Computed values

According to r²SCAN, KLiFeSe2 (I-4m2) has a magnetic moment of 0.00 Bohr magnetons per atom.

At the r²SCAN+rVV10 level, LiTl2TaTe4 (I-42m, tetragonal) shows a magnetic moment of 0.00 Bohr magnetons per atom.

At the r²SCAN+rVV10 level, LiAu3S2 (R-3m, rhombohedral) shows a magnetic moment of 0.00 Bohr magnetons per atom.

At the GGA-PBE level, La3Ce4O10Te2 (I4mm, tetragonal) shows a magnetic moment of 0.05 Bohr magnetons per atom.

According to r²SCAN+rVV10, MgAl2S4 (Pmn2_1, orthorhombic) has a magnetic moment of 0.00 Bohr magnetons per atom.

According to r²SCAN+rVV10, γ-InSe (R3m) has a magnetic moment of 0.00 Bohr magnetons per atom.

According to r²SCAN+rVV10, Bi2InO2F5 (Cm, monoclinic) has a magnetic moment of 0.00 Bohr magnetons per atom.

According to r²SCAN+rVV10, ZrBe5 (P6/mmm, hexagonal) has a magnetic moment of 0.00 Bohr magnetons per atom.